Computed values

| formula | symmetry | method | remark | result |
|---|---|---|---|---|
| monoclinic Ti8Si2CN3 | Cm | LDA | - | cell volume V (Z = 2) 327.2 Å³ |
| Si7Sn | I-42m | PET-OMat-S (machine-learned potential) | - | cell volume V 351.7 Å³; number of formula units Z 2; volume per atom 21.98 Å³ |
| rhombohedral Co4Fe3La2 | R-3m | PBE | - | cell volume V (hexagonal axes, Z = 6) 845.6 Å³ |
| MgCu2-type Pt2Ba | - | r2SCAN+rVV10 | - | cell volume V (Z = 8) 502.3 Å³; volume per atom 20.93 Å³ |
| tetragonal ZnHgMg2O4 | P4mm | PBEsol | - | cell volume V 90.01 Å³; number of formula units Z 1; volume per atom 11.25 Å³ |
| triclinic ZrCrCoO5 | P-1 | r2SCAN+U | - | cell volume V 332.2 Å³; number of formula units Z 4 |
| tetragonal Co2B (dicobalt boride) | I4/mcm | r2SCAN | - | cell volume V (12 atoms) 103.1 Å³; volume per atom 8.590 Å³ |
| Ti2Ir2BiSb | P-4m2 | SCAN+rVV10 | - | cell volume V (6 atoms) 116.0 Å³ |
| NiFe(PO4)2 | R3 | r2SCAN | - | cell volume V (hexagonal axes) 1246 Å³; number of atoms in the cell 108 |
| tetragonal AgNi3Hf2 | P4mm | r2SCAN | - | cell volume V (Z = 1) 90.18 Å³ |
| Zn2Ge2TeSe | Pm | r2SCAN | doubtful: this method may have relaxed the cell to another structure than the given one | cell volume V 135.0 Å³; number of formula units Z 1 |
| Li3TcO5 | Pc | r2SCAN+rVV10 | - | cell volume V (Z = 2) 184.1 Å³ |